Calculated properties

| crystal | symmetry | case | method | remark | result |
|---|---|---|---|---|---|
| monoclinic HfO2 | P21/c | Ba on Hf's site next to Zr on Hf's site | r2SCAN | - | association energy (isolated defects minus complex) for Ba_Hf^2- + Zr_Hf^0 -> (Ba_Hf–Zr_Hf)^2- 0.04 eV |
| low quartz (SiO2) | - | pair made of silicon-site germanium and silicon-site arsenic (Ge_Si–As_Si) | HSE06 | - | association energy (isolated defects minus complex) for As_Si^+ + Ge_Si^0 -> (As_Si–Ge_Si)^+ 0.08 eV |
| c-BN | - | pair made of boron-site silicon and boron-site silicon (Si_B–Si_B) | PBE0 | - | association energy (isolated defects minus complex) for Si_B^+ + Si_B^+ -> (Si_B–Si_B)^2+ -0.87 eV; association energy (isolated defects minus complex) for Si_B^0 + Si_B^+ -> (Si_B–Si_B)^+ 0.91 eV; association energy (isolated defects minus complex) for Si_B^- + Si_B^+ -> (Si_B–Si_B)^0 2.18 eV |
| monoclinic ZrO2 | No. 14 | pair made of a zirconium vacancy and zirconium-site titanium (V_Zr–Ti_Zr) | PBE0 | some electrons of Ti_Zr–v_Zr(-5) may be the host's own; Ti_Zr–v_Zr(-5) may not be converged; Ti_Zr–v_Zr can rearrange into a lower defect; v_Zr can rearrange into a lower defect | association energy (isolated defects minus complex) for Ti_Zr^- + V_Zr^4- -> (Ti_Zr–V_Zr)^5- -0.46 eV |
| diamond cubic Si | Fd-3m | S on Si's site next to Sb on Si's site | HSE06 | - | association energy (isolated defects minus complex) for S_Si^0 + Sb_Si^+ -> (S_Si–Sb_Si)^+ 1.03 eV; association energy (isolated defects minus complex) for S_Si^0 + Sb_Si^+ + e⁻ -> (S_Si–Sb_Si)^0 1.12 eV |